Calculated properties

* Be2 Ni1 Zn1 [Fm-3m]: r2SCAN meta-GGA cell volume (Z = 4) 154.4 Å³, volume per atom 9.650 Å³
* Nb5N4 [Cm]: r2SCAN meta-GGA unit cell volume 221.0 Å³, number of atoms in the cell 18
* TaPtSi [Pnma]: DFT-LDA volume of the conventional unit cell 175.9 Å³, number of formula units Z 4, volume per atom 14.66 Å³
* Li2 N4 Zr3 [R-3m]: r2SCAN meta-GGA unit cell volume (hexagonal axes) 296.2 Å³, number of atoms in the cell 27
* C7H14ClNO2 [P2_1/m]: r2SCAN+rVV10 cell volume V 413.0 Å³, number of formula units Z 2, volume per atom 8.260 Å³
* Ge1 Ir2 Ni1 [Fmmm]: r2SCAN meta-GGA cell volume V (Z = 8) 422.7 Å³
* Nb1 O6 Ru2 [Pmmn]: r2SCAN meta-GGA unit cell volume (Z = 4) 395.3 Å³
* Ag5 Co1 [Cmmm]: r2SCAN meta-GGA (remark: not the ground state) cell volume (12 atoms) 198.2 Å³
* Li1 Pm1 Te2 [R-3m]: r2SCAN+rVV10 unit cell volume (hexagonal axes, 12 atoms) 356.8 Å³
* trigonal Cs3Sb2Cl9 [P-3m1]: DFT-LDA volume of the conventional unit cell (14 atoms) 398.9 Å³
* CuAl2O4 spinel: CHGNet 0.3.0 (machine-learned potential) unit cell volume (Z = 8) 542.0 Å³
* Au1 La2 Pt3 Si4 [P-4m2]: r2SCAN meta-GGA unit cell volume (10 atoms) 185.9 Å³, volume per atom 18.59 Å³